First-principles data

In2SnSb in R3m, no. 160 / MACE-MPA-0 (machine-learned potential) / volume of the unit cell (hexagonal axes, 12 atoms): 365.0 Å³ / volume per atom: 30.41 Å³
elpasolite cesium lithium lanthanum bromide / r2SCAN / volume of the unit cell: 1451 Å³ / number of atoms in the cell: 40 / volume per atom: 36.27 Å³